According to PET-MAD-S 1.6 (machine-learned potential), F4 La1 Te4 Y3 [P2/m] has a volume of the conventional unit cell (12 atoms) of 303.3 Å³.

According to DFT-HSE06, Li4AgGaAs2Se [Cccm] has a volume of the conventional unit cell of 669.6 Å³ and a number of atoms in the cell of 36.

At the DFT-r2SCAN level, MgLaYO4 [I4mm] shows a volume of the conventional unit cell of 178.4 Å³ and a number of formula units Z of 2.

At the r2SCAN+D3(BJ) level, Ca2 Ru1 Zn3 [R-3m] shows a volume of the conventional unit cell (hexagonal axes, 18 atoms) of 326.9 Å³.

At the DFT-r2SCAN level, Cu4 Li1 Th1 [F-43m] shows a volume of the conventional unit cell (24 atoms) of 373.7 Å³ and a volume per atom of 15.57 Å³.

According to PET-OMAD-S (machine-learned potential), O8 Ta1 W3 [P2/m] has a volume of the conventional unit cell (12 atoms) of 133.8 Å³.

According to MACE-MPA-0+D3(BJ) (machine-learned potential), Ba1 Hf2 O6 Sr1 [P4/mmm] has a volume of the conventional unit cell (10 atoms) of 143.0 Å³.

At the PET-OMat-S (machine-learned potential) level, O16 Se1 Sr2 Te1 V4 [C2/m] shows a volume of the conventional unit cell of 765.5 Å³, a number of atoms in the cell of 48 and a volume per atom of 15.95 Å³.

According to DFT-r2SCAN, Ge4 Sb2 Te2 Ti3 W1 [P4mm] has a volume of the conventional unit cell of 226.1 Å³, a number of atoms in the cell of 12 and a volume per atom of 18.84 Å³.

According to vdW-DF2, Al1 C2 Zr5 [P-6m2] has a volume of the conventional unit cell of 151.6 Å³ and a number of formula units Z of 1.

At the DFT-PBEsol level, C1 In1 Ti2 [R3m] shows a volume of the conventional unit cell (hexagonal axes) of 176.2 Å³ and a number of atoms in the cell of 12.

According to SevenNet-0 (machine-learned potential), Al1 B4 Ga1 Mn4 [C2/m] has a volume of the conventional unit cell of 186.1 Å³ and a number of formula units Z of 2.

According to DFT-r2SCAN, B12 Sc7 Zn3 [Pmmm] has a volume of the conventional unit cell of 246.4 Å³ and a number of atoms in the cell of 22.

At the LAK level, Ti2CuSn [P4/mmm] shows a volume of the conventional unit cell of 68.72 Å³ and a number of formula units Z of 1.

According to DFT-PBEsol, CGeSi [P-3m1] has a volume of the conventional unit cell of 95.61 Å³ and a number of formula units Z of 2.

At the PET-OMat-S (machine-learned potential) level, Al2 S2 Se2 Sr1 [Cccm] shows a volume of the conventional unit cell (Z = 4) of 727.6 Å³ and a volume per atom of 25.99 Å³.

According to DFT-PBEsol, WC-type MoP has a volume of the conventional unit cell (Z = 1) of 28.21 Å³ and a volume per atom of 14.11 Å³.

According to r2SCAN+rVV10, Cd1 Se1 Te1 Zn1 [I2<sub>1</sub>2<sub>1</sub>2<sub>1</sub>] has a volume of the conventional unit cell of 449.6 Å³ and a number of formula units Z of 4.

According to DFT-r2SCAN, normal spinel Mg<sub>2</sub>SnO<sub>4</sub> [Fd-3m] has a volume of the conventional unit cell of 628.7 Å³ and a number of formula units Z of 8.

At the DFT-r2SCAN level, Ag2 Ga1 In1 Se1 Te3 [P1] shows a volume of the conventional unit cell (8 atoms) of 246.6 Å³ and a volume per atom of 30.82 Å³.

At the DFT-r2SCAN level, Cd1 Cu2 Se2 Si1 Te2 [Fmm2] shows a volume of the conventional unit cell of 804.2 Å³, a number of formula units Z of 4 and a volume per atom of 25.13 Å³.

According to BEEF-vdW, Y2ZrAs3 [I4/mmm] has a volume of the conventional unit cell (12 atoms) of 278.4 Å³.

According to DFT-PBEsol, CsAu2F3 [Immm] has a volume of the conventional unit cell (12 atoms) of 243.7 Å³.

According to DFT-r2SCAN, In5 Ir1 La1 [P4/mmm] has a volume of the conventional unit cell (7 atoms) of 169.6 Å³.

At the rMS-RPBEl level, Ge1 Lu1 S1 [P4/nmm] shows a volume of the conventional unit cell (6 atoms) of 118.9 Å³ and a volume per atom of 19.81 Å³.

According to DFT-r2SCAN, Ga1 Tb3 Te2 [Immm] has a volume of the conventional unit cell (Z = 2) of 341.4 Å³.

At the optB86b-vdW level, Nb1 Se4 Ti1 [P-3m1] shows a volume of the conventional unit cell of 129.2 Å³, a number of atoms in the cell of 6 and a volume per atom of 21.53 Å³.

At the DFT-r2SCAN level, Mo13 Sn2 [I4/mmm] shows a volume of the conventional unit cell of 508.8 Å³ and a number of formula units Z of 2.

According to PET-OMAD-S (machine-learned potential), Ag4 La1 Mg2 [I4/mmm] has a volume of the conventional unit cell of 284.7 Å³ and a number of formula units Z of 2.

According to DFT-PBEsol, Sn2V2CGe3 [Pmm2] has a volume of the conventional unit cell of 166.0 Å³ and a number of formula units Z of 1.

At the DFT-PBEsol level, HgMg2SeTe2 [P3m1] shows a volume of the conventional unit cell (Z = 1) of 187.7 Å³.

According to MACE-MPA-0 (machine-learned potential), Heusler TiAlRu<sub>2</sub> [Fm-3m] has a volume of the conventional unit cell of 228.0 Å³, a number of atoms in the cell of 16 and a volume per atom of 14.25 Å³.